Calculated properties

[DFT-r2SCAN] PrPdCd4 (space group P-6m2): cell volume per atom = 22.3 Å³ per atom
[DFT-r2SCAN] LiInSb (space group F-43m): crystallographic density Dx = 5.79 g/cc, decomposition energy ΔEd (compound minus competing phases) = 144 meV atom⁻¹, E_coh = 2.47 eV atom⁻¹, electronic density of states at the Fermi level N(EF) = 0.27 per eV per atom